Within r2SCAN+rVV10, Cl$_{6}$K$_{2}$RbSb (space group R3, #146) is found to have an E$_{hull}$ of 46 meV per atom, a cohesion energy of 3.14 eV atom⁻¹, a ρ of 2.48 g/cm3 and a heat of formation with spin-orbit effects included of -1.802 eV atom⁻¹.

C$_{17}$H$_{12}$O$_5$ (space group P2$_1$) was studied in r2SCAN+rVV10, where its E$_{hull}$ equals 285 meV per atom, its cohesion energy equals 5.30 eV atom⁻¹ and its ρ equals 1.58 g/cm3.

CaGd$_4$O$_7$ (space group P$\bar{1}$) was studied in DFT-r2SCAN, where its E$_{hull}$ equals 38 meV per atom, its cohesion energy equals 6.77 eV atom⁻¹ and its ρ equals 7.23 g/cm3.

Within r2SCAN+rVV10, CsDyS$_2$ (space group P6$_3$/mmc) (remark: 4f levels left out) is found to have an E$_{hull}$ of 0.0 meV per atom and a ρ of 5.25 g/cm3.

Co(VO)$_2$(PO$_4$)$_2$·4H$_2$O (space group P$\bar{1}$) was studied in r2SCAN+U, where its E$_{hull}$ equals 0.0 meV per atom and its ρ equals 2.89 g/cm3.

Within r2SCAN+rVV10, Tl$_2$PbHgO$_2$ (space group P2$_1$/m) is found to have an E$_{hull}$ of 48 meV per atom, a cohesion energy of 3.09 eV atom⁻¹, a ρ of 9.88 g/cm3 and a heat of formation with spin-orbit effects included of -0.632 eV atom⁻¹.

La$_9$Sb$_{16}$Br$_3$ (space group P6$_3$/m) was studied in r2SCAN+rVV10, where its E$_{hull}$ equals 0.0 meV per atom, its cohesion energy equals 4.37 eV atom⁻¹, its ρ equals 6.68 g/cm3 and its heat of formation with spin-orbit effects included equals -1.252 eV atom⁻¹.

KUWO$_6$ (space group Imma) was studied in r2SCAN+U, where its E$_{hull}$ equals 60 meV per atom and its ρ equals 5.95 g/cm3.

Within r2SCAN+U+rVV10, TlNiCoCl6 (space group P312) is found to have an E$_{hull}$ of 137 meV per atom, a ρ of 3.98 g/cm3 and a heat of formation with spin-orbit effects included of -0.869 eV atom⁻¹.

Within r2SCAN+rVV10, TlSe$_2$F$_9$ (space group P$\bar{1}$) is found to have an E$_{hull}$ of 0.0 meV per atom, a cohesion energy of 3.19 eV atom⁻¹, a ρ of 4.86 g/cm3 and a heat of formation with spin-orbit effects included of -1.858 eV atom⁻¹.

Within r2SCAN+rVV10, Ba$_2$SiSe$_2$S$_2$ (space group P2$_1$/m) is found to have an E$_{hull}$ of 37 meV per atom, a cohesion energy of 4.77 eV atom⁻¹ and a ρ of 4.44 g/cm3.

Within DFT-r2SCAN, Tl$_2$MoO$_2$F$_4$ (space group Ama2) is found to have an E$_{hull}$ of 0.0 meV per atom, a cohesion energy of 4.38 eV atom⁻¹, a ρ of 6.72 g/cm3 and a heat of formation with spin-orbit effects included of -2.229 eV atom⁻¹.

Within r2SCAN+U+rVV10, SrIn$_2$CrBr$_6$ (space group P$\bar{1}$) is found to have an E$_{hull}$ of 69 meV per atom and a ρ of 4.29 g/cm3.

CsIrPbH6 (space group P3m1) was studied in DFT-r2SCAN, where its E$_{hull}$ equals 0.0 meV per atom, its cohesion energy equals 2.95 eV atom⁻¹, its ρ equals 6.33 g/cm3 and its heat of formation with spin-orbit effects included equals -0.189 eV atom⁻¹.

Ca$_2$La$_2$Y$_3$ (space group Cmmm) was studied in DFT-r2SCAN, where its E$_{hull}$ equals 102 meV per atom, its cohesion energy equals 3.38 eV atom⁻¹ and its ρ equals 4.04 g/cm3.

KLiIrCl$_6$ (space group P$\bar{3}$1c) was studied in r2SCAN+rVV10, where its E$_{hull}$ equals 49 meV per atom, its cohesion energy equals 3.35 eV atom⁻¹, its ρ equals 3.23 g/cm3, its heat of formation with spin-orbit effects included equals -1.375 eV atom⁻¹ and its cohesion energy calculated with SO coupling equals 3.27 eV atom⁻¹.

Within r2SCAN+rVV10, CdS$_6$I$_2$ (space group C2/m) is found to have an E$_{hull}$ of 40 meV per atom, a cohesion energy of 2.72 eV atom⁻¹, a ρ of 3.71 g/cm3 and a heat of formation with spin-orbit effects included of -0.192 eV atom⁻¹.

Within r2SCAN+U+rVV10, NiTeO$_4$ (space group P2/m) is found to have an E$_{hull}$ of 159 meV per atom, a ρ of 5.83 g/cm3 and a heat of formation with spin-orbit effects included of -1.051 eV atom⁻¹.

Within r2SCAN+U+rVV10, Rb$_2$MoBrCl$_6$ (space group P1) is found to have an E$_{hull}$ of 141 meV per atom and a ρ of 2.98 g/cm3.

Within r2SCAN+U, Ba$_3$ScU$_2$O$_9$ (space group Cm) is found to have an E$_{hull}$ of 26 meV per atom and a ρ of 7.37 g/cm3.

I$_{6}$K$_{2}$LaRb (space group R3, #146) was studied in r2SCAN+rVV10, where its E$_{hull}$ equals 66 meV per atom, its cohesion energy equals 3.25 eV atom⁻¹, its ρ equals 3.58 g/cm3 and its heat of formation with spin-orbit effects included equals -1.673 eV atom⁻¹.

Within r2SCAN+U, Cs2BiPuO6 (space group Fm-3m) is found to have an E$_{hull}$ of 62 meV per atom and a ρ of 7.88 g/cm3.

Li$_2$Mn(SO$_4$)$_2$ (space group P2$_1$/c) was studied in r2SCAN+U, where its E$_{hull}$ equals 0.0 meV per atom and its ρ equals 2.75 g/cm3.

K5Pr4Si4O16F (space group I-4) was studied in DFT-r2SCAN (remark: 4f levels left out), where its E$_{hull}$ equals 0.0 meV per atom and its ρ equals 4.48 g/cm3.

SrNiOsO$_6$ (space group P312) was studied in r2SCAN+U, where its E$_{hull}$ equals 29 meV per atom, its ρ equals 5.87 g/cm3 and its heat of formation with spin-orbit effects included equals -1.658 eV atom⁻¹.

TbYCF2 (space group P3m1) was studied in DFT-r2SCAN (remark: 4f levels left out), where its E$_{hull}$ equals 0.0 meV per atom and its ρ equals 6.69 g/cm3.

Within r2SCAN+U, Ba$_3$MnPu$_2$O$_9$ (space group P321) is found to have an E$_{hull}$ of 56 meV per atom and a ρ of 7.84 g/cm3.

Within r2SCAN+rVV10, KLiCa$_2$Cl$_6$ (space group R3) is found to have an E$_{hull}$ of 52 meV per atom, a cohesion energy of 4.02 eV atom⁻¹ and a ρ of 2.13 g/cm3.

Mg$_4$NiO$_4$(OH)$_2$ (space group P$\bar{3}$m1) was studied in r2SCAN+U+rVV10, where its E$_{hull}$ equals 24 meV per atom and its ρ equals 3.73 g/cm3.

Within r2SCAN+rVV10, C$_{17}$H$_{15}$BrO$_3$ (space group P$\bar{1}$) is found to have an E$_{hull}$ of 243 meV per atom, a cohesion energy of 5.02 eV atom⁻¹ and a ρ of 1.67 g/cm3.

La$_6$Ru$_2$Ge (space group C2/c) was studied in DFT-r2SCAN, where its E$_{hull}$ equals 125 meV per atom, its cohesion energy equals 4.82 eV atom⁻¹ and its ρ equals 6.92 g/cm3.

Within r2SCAN+rVV10, Cs$_3$PrTm$_2$Se$_6$ (space group C2/m) (remark: 4f levels left out) is found to have an E$_{hull}$ of 8 meV per atom and a ρ of 5.81 g/cm3.